Computed values

Hf2WO7 [P1] by r2SCAN+rVV10 -> energy of formation -3.2 eV/atom
PaPdKS₃ [Cmcm] by DFT (r2SCAN) -> elastic constant (C11) 116 GPa, elastic constant (C12) 22.6 GPa, elastic constant (C13) 9.1 GPa, elastic constant (C22) 42.8 GPa, elastic constant (C23) 20.9 GPa, elastic constant (C33) 141 GPa
LiBaAsF6 [P312] by DFT (r2SCAN) -> quadrupole coupling size (Ba) 38.9 MHz, highest NQR line (Ba) 19.4 MHz, field gradient Vzz (As) 0.23 ×10²¹ V/m², field gradient's asymmetry (As) 0.00, quadrupole coupling size (As) 1.76 MHz, highest NQR line (As) 0.881 MHz
TiPb₃O₅ [P2₁] by DFT (r2SCAN) (remark: signs depend on the cell's orientation) -> piezoelectric strain coefficient (d34) -15.3 pC/N, piezoelectric strain coefficient (d36) 1.5 pC/N
P4̄m2 AlInAs₂(100) [zincblende (110)] with a F4̄3m InAs(110) overlayer, lattice match 3 by r2SCAN+rVV10 -> work of separation 0.90 J/m², shortest distance across 2.45 Å, interface dipole -0.19 eV
CsFeSe₂O₈ [P3̄m1] by hybrid DFT (HSE06) -> electronic permittivity 2.83, refractive index 1.68, birefringence 0.083, reflectance below the gap 0.065, electronic polarisability 19.6 Å³ per formula unit
InBaSi [Imma] by DFT (r2SCAN) -> energy of formation -0.5 eV/atom
PtRh₂YB [P4/mmm] by AM05 -> lowest optical phonon at the zone centre (negative if imaginary) 80.29 cm⁻¹